r²SCAN with HSE06 band edges gives a V_F center in perovskite potassium magnesium fluoride (in the growth that favours it most) a charge-state +1 formation energy (EF at the VB maximum) of -5.67 eV, a charge-state 0 formation energy (EF at the VB maximum) of 1.30 eV and a charge-state -1 formation energy (EF at the VB maximum) of 9.89 eV. r²SCAN with HSE06 band edges predicts that Cl on O's site in SiP2O7 (space group P63/m) (site 12i at 0.06 0.33 0.09, in the growth that favours it most) has a charge-state +1 formation energy (EF at the VB maximum) of -1.55 eV, a charge-state 0 formation energy (EF at the VB maximum) of 3.80 eV and a charge-state -1 formation energy (EF at the VB maximum) of 8.06 eV. r²SCAN+rVV10 with HSE06 band edges predicts that a N_S center in triclinic ordered Sb₂Se₀.₇₅S₂.₂₅ (space group P1̄) (site 2i at 0.48 0.81 0.21, in the growth that favours it most) (remark: further charges may be stable) has a charge-state +3 formation energy (EF at the VB maximum) of 1.64 eV, a charge-state +2 formation energy (EF at the VB maximum) of 2.14 eV, a charge-state +1 formation energy (EF at the VB maximum) of 2.55 eV and a charge-state -1 formation energy (EF at the VB maximum) of 3.09 eV. r²SCAN with HSE06 band edges predicts that a Sc_Mg center in cubic magnesium oxide (MgO) (space group Fm3̄m) (in the growth that favours it most) (remark: further charges may be stable) has a charge-state +1 formation energy (EF at the VB maximum) of -4.08 eV. r²SCAN+rVV10 with HSE06 band edges gives a P_S center in rocksalt barium sulfide (in the growth that favours it most) (remark: further charges may be stable) a charge-state +3 formation energy (EF at the VB maximum) of -1.20 eV, a charge-state +2 formation energy (EF at the VB maximum) of 0.58 eV, a charge-state +1 formation energy (EF at the VB maximum) of 0.44 eV, a charge-state 0 formation energy (EF at the VB maximum) of 1.17 eV and a charge-state -1 formation energy (EF at the VB maximum) of 2.86 eV. r²SCAN with HSE06 band edges predicts that a Moᵢ center in C-type scandium oxide (in the growth that favours it most) (remark: further charges may be stable) has a charge-state +6 formation energy (EF at the VB maximum) of -8.48 eV, a charge-state +5 formation energy (EF at the VB maximum) of -7.54 eV, a charge-state +4 formation energy (EF at the VB maximum) of -6.22 eV and a charge-state +3 formation energy (EF at the VB maximum) of -4.59 eV. r²SCAN+rVV10 with HSE06 band edges predicts that a F_Te center in monoclinic Ag₂HgGeTe₂S₂ (space group C2) (in the growth that favours it most) has a charge-state +1 formation energy (EF at the VB maximum) of 0.30 eV, a charge-state 0 formation energy (EF at the VB maximum) of 1.16 eV and a charge-state -1 formation energy (EF at the VB maximum) of 2.35 eV. r²SCAN with HSE06 band edges predicts that a Hᵢ center in orthorhombic KNa₂YSi₆O₁₅ (space group Imma) (in the growth that favours it most) has a charge-state +1 formation energy (EF at the VB maximum) of -2.09 eV, a charge-state 0 formation energy (EF at the VB maximum) of 3.23 eV and a charge-state -1 formation energy (EF at the VB maximum) of 6.98 eV. r²SCAN with HSE06 band edges predicts that a Li_Zn center in CaZnSi₂O₆ clinopyroxene (in the growth that favours it most) (remark: further charges may be stable) has a charge-state 0 formation energy (EF at the VB maximum) of 1.87 eV and a charge-state -1 formation energy (EF at the VB maximum) of 3.19 eV. r²SCAN with HSE06 band edges predicts that an O_Se center in monoclinic ScSe₂ (space group C2/m) (site 4i at 0.19 0 0.72, in the growth that favours it most) has a charge-state 0 formation energy (EF at the VB maximum) of 0.87 eV and a charge-state -2 formation energy (EF at the VB maximum) of 3.20 eV. r²SCAN with HSE06 band edges gives a V_Rh center in delafossite AgRhO₂ (in the growth that favours it most) a charge-state -3 formation energy (EF at the VB maximum) of 6.90 eV. r²SCAN+rVV10 with HSE06 band edges gives Eu on Zn's site in ZnSnSb2 (space group I-42d) (in the growth that favours it most) a charge-state +1 formation energy (EF at the VB maximum) of 2.07 eV, a charge-state 0 formation energy (EF at the VB maximum) of 1.95 eV, a charge-state -1 formation energy (EF at the VB maximum) of 2.87 eV and a charge-state -2 formation energy (EF at the VB maximum) of 3.57 eV. r²SCAN with HSE06 band edges gives Ni on Mg's site in Mg2VN3 (space group Cmc21) (in the growth that favours it most) (remark: further charges may be stable) a charge-state +4 formation energy (EF at the VB maximum) of 1.72 eV, a charge-state +3 formation energy (EF at the VB maximum) of 1.46 eV, a charge-state +2 formation energy (EF at the VB maximum) of 0.76 eV, a charge-state +1 formation energy (EF at the VB maximum) of 0.89 eV, a charge-state 0 formation energy (EF at the VB maximum) of 2.01 eV and a charge-state -1 formation energy (EF at the VB maximum) of 4.50 eV. r²SCAN with HSE06 band edges predicts that interstitial H in gamma-Ge3N4 (space group Fd-3m) (in equilibrium with the phases into which the crystal would decompose) has a charge-state +1 formation energy (EF at the VB maximum) of 0.19 eV and a charge-state -1 formation energy (EF at the VB maximum) of 5.62 eV. r²SCAN+rVV10 with HSE06 band edges predicts that a Moᵢ center in 2H-tungsten diselenide (in the growth that favours it most) (remark: further charges may be stable) has a charge-state +2 formation energy (EF at the VB maximum) of 4.01 eV, a charge-state +1 formation energy (EF at the VB maximum) of 4.81 eV, a charge-state 0 formation energy (EF at the VB maximum) of 5.97 eV, a charge-state -1 formation energy (EF at the VB maximum) of 7.16 eV and a charge-state -2 formation energy (EF at the VB maximum) of 8.67 eV. r²SCAN with HSE06 band edges gives a N_O center in monoclinic Sr₂Bi₂O₂Se₃ (space group C2/m) (in the growth that favours it most) a charge-state +3 formation energy (EF at the VB maximum) of 3.52 eV, a charge-state +2 formation energy (EF at the VB maximum) of 3.84 eV, a charge-state +1 formation energy (EF at the VB maximum) of 4.16 eV, a charge-state 0 formation energy (EF at the VB maximum) of 3.54 eV and a charge-state -1 formation energy (EF at the VB maximum) of 3.86 eV.